Computed values

formula & symmetry & theory & formation energy [eV per atom] \\
\hline
orthorhombic Ga2 Hf1 Pt2 & Pmmn, orthorhombic & r2SCAN meta-GGA & -0.84 \\
tetragonal Au1 Pd5 Sn2 & P4/mmm, tetragonal & DFT (PBEsol) & -0.47 \\
rhombohedral I1 La4 Rh2 & R-3m, rhombohedral & r2SCAN+rVV10 & -0.88 \\
CuSc2O4 & P4/mmm & r2SCAN meta-GGA & -2.63 \\
orthorhombic K1 Li2 Sb1 & Amm2, orthorhombic & SevenNet-0 (machine-learned potential) & -0.52 \\
monoclinic Ge2 S6 Te1 & P2, monoclinic & r2SCAN+rVV10 & -0.21 \\
trigonal Au2 S2 Sr1 & P-3m1, trigonal & PET-OMAD-S (machine-learned potential) & -0.70 \\
rhombohedral Cl8 Cs3 Pb1 Tl3 & R-3m, rhombohedral & r2SCAN+rVV10 & -1.67 \\